r²SCAN gives WCoIr2 (Amm2) a g(EF) of 0.50 per eV per atom.
r²SCAN predicts that Sr2ZnGe2 (C2/m) has a g(EF) of 0.074 per eV per atom.
r²SCAN predicts that MgNiZn2 (I4/mmm) has a g(EF) of 0.25 per eV per atom.
r²SCAN gives La2RhPt3Ge4 (P-4m2) a g(EF) of 0.51 per eV per atom.